## Tl6WO12 (#148)
DD-RSH-CAM results
calculated Eg (direct): 1.771 eV

## In5Ga3N8 (C222)
DFT-PBEsol results
optical transition energy (median): 5.059 eV

## Sc2Au4ZnAl (#166)
DFT-r2SCAN results
Fermi-level density of states g(EF) in the presence of SOC: 0.43 per eV per atom

## Co2NiGaN (#123)
DFT-r2SCAN results
B0: 218 GPa

## Co2Pd4As3 (Amm2)
DFT-r2SCAN results
bulk resistivity times mean free path along the axis where the product is largest: 39.2 ×10⁻¹⁶ Ω m²

## Ni6GaAs (P4/mmm)
DFT-r2SCAN results
reflectance at 450 nm: 59 %
reflectance at 550 nm: 67 %
reflectance at 633 nm: 71 %
reflectance at 650 nm: 72 %

## Cs2NiH4F10 (#14)
r²SCAN+U results
magnetic moment: 0.00 μ_B/atom

## hexagonal WC(10-10) grown on hexagonal CuI(11-20)
r²SCAN+rVV10 results
minimum interfacial distance: 1.98 Å
dipole-induced potential shift at the interface: 0.634 eV